According to PBE, Cd5SSe2Te2 (R3m) has a unit-cell volume (hexagonal axes) of 945.3 Å³, a number of formula units Z of 3 and a volume per atom of 31.51 Å³.

At the GFN1-xTB (tight binding) level, NbMo2S3Se3 (P3m1) (remark: doubtful: it relaxed to a cell whose proportions differ from the given one's by over 8%) shows a unit-cell volume of 161.1 Å³, a number of formula units Z of 1 and a volume per atom of 17.90 Å³.

According to r²SCAN0, K2SiH6 (Fm-3m) has a unit-cell volume of 461.8 Å³, a number of formula units Z of 4 and a volume per atom of 12.83 Å³.

According to r²SCAN, TaVP4 (C2/m) has a unit-cell volume (24 atoms) of 355.9 Å³.

At the r²SCAN level, HfNbO4 (P21/c) shows a unit-cell volume (24 atoms) of 287.3 Å³.

At the r²SCAN level, SmAgAuGa2 (P4/nmm) shows a unit-cell volume of 208.3 Å³ and a number of formula units Z of 2.

At the HSEsol level, Sc7In8VSe16 (C2/m) shows a unit-cell volume of 1546 Å³ and a number of atoms in the cell of 64.

At the MS0 level, LaYSbP (R3m) shows a unit-cell volume (hexagonal axes) of 341.9 Å³, a number of atoms in the cell of 12 and a volume per atom of 28.49 Å³.